With PET-OMat-S (machine-learned potential), we obtain for CdZn3S2Se2 (Cmm2) a volume of the conventional unit cell of 372.8 Å³, a number of atoms in the cell of 16 and a volume per atom of 23.30 Å³.
With PBEsol, we obtain for F₆GeNb (Fm3̄m, cubic) a volume of the conventional unit cell of 591.9 Å³ and a number of formula units Z of 4.
Calculations on CaH₂ (Fm3̄m, cubic) with PET-OMat-S+D3(BJ) (machine-learned potential) yield a volume of the conventional unit cell of 153.7 Å³, a number of atoms in the cell of 12 and a volume per atom of 12.81 Å³.
With PBEsol, we obtain for GdCrGe3 (P63/mmc) a volume of the conventional unit cell (10 atoms) of 175.5 Å³.
Calculations on TaCu5 (C2/m) with PBEsol yield a volume of the conventional unit cell of 150.0 Å³ and a number of atoms in the cell of 12.
With r2SCAN, we obtain for Li₃PS₄ (I4₁, tetragonal) a volume of the conventional unit cell (32 atoms) of 643.5 Å³.
Calculations on In2AlP3 (I-4m2) with PBEsol yield a volume of the conventional unit cell of 283.2 Å³, a number of atoms in the cell of 12 and a volume per atom of 23.60 Å³.
Calculations on HfO2 (P42/nmc) with r2SCAN yield a volume of the conventional unit cell (Z = 2) of 66.56 Å³.
Calculations on rock-salt AgBr (Fm-3m) with PET-MAD-S 1.6+D3(BJ) (machine-learned potential) yield a volume of the conventional unit cell of 189.8 Å³ and a number of atoms in the cell of 8.
With r2SCAN, we obtain for Co₄Cr₂O₁₆Sc₃V₃ (P1, triclinic) a volume of the conventional unit cell (28 atoms) of 305.8 Å³.
Calculations on PV₂Zr (Cmcm, orthorhombic) with r2SCAN yield a volume of the conventional unit cell of 242.6 Å³ and a number of formula units Z of 4.
Calculations on Au₂CaGa₂ (I4/mmm, tetragonal) with r2SCAN yield a volume of the conventional unit cell of 204.0 Å³, a number of atoms in the cell of 10 and a volume per atom of 20.40 Å³.
With r2SCAN, we obtain for AlTaTi₂ (Cmcm, orthorhombic) a volume of the conventional unit cell of 267.0 Å³ and a number of formula units Z of 4.
Calculations on Li2TaVO6 (R3) with PBE yield a volume of the conventional unit cell (hexagonal axes, Z = 3) of 309.7 Å³.
With r2SCAN, we obtain for NaYbS2 (R-3m) a volume of the conventional unit cell (hexagonal axes) of 259.4 Å³, a number of formula units Z of 3 and a volume per atom of 21.62 Å³.
With r2SCAN, we obtain for RbAlSi (P63/mmc) a volume of the conventional unit cell (Z = 2) of 182.3 Å³.
With r2SCAN, we obtain for Be₂MoNb₂ (P4/mbm, tetragonal) a volume of the conventional unit cell (Z = 2) of 136.1 Å³ and a volume per atom of 13.61 Å³.
Calculations on Al₂NiRu₄Ti (R3̄m, rhombohedral) with r2SCAN+rVV10 yield a volume of the conventional unit cell (hexagonal axes, 24 atoms) of 315.3 Å³ and a volume per atom of 13.14 Å³.
With r2SCAN, we obtain for NiPt₃S₄ (Fmmm, orthorhombic) a volume of the conventional unit cell (Z = 4) of 573.9 Å³ and a volume per atom of 17.93 Å³.
Calculations on Bi2Te3-type In₂Te₃ with PBE+D3(BJ) yield a volume of the conventional unit cell (hexagonal axes, 15 atoms) of 449.7 Å³.
Calculations on Hf3ZrN4 (C2/c) with PET-OMat-S (machine-learned potential) yield a volume of the conventional unit cell of 376.8 Å³, a number of formula units Z of 4 and a volume per atom of 11.78 Å³.
With HSE06, we obtain for AlCo₄Mn₂Sn (R3̄m, rhombohedral) (remark: doubtful) a volume of the conventional unit cell (hexagonal axes) of 341.8 Å³ and a number of atoms in the cell of 24.
Calculations on Cr₃S₄ (I4₁/amd, tetragonal) with r2SCAN yield a volume of the conventional unit cell (28 atoms) of 500.1 Å³ and a volume per atom of 17.86 Å³.
Calculations on NbS₂Sn (P6̄m2, hexagonal) with r2SCAN yield a volume of the conventional unit cell of 81.16 Å³, a number of atoms in the cell of 4 and a volume per atom of 20.29 Å³.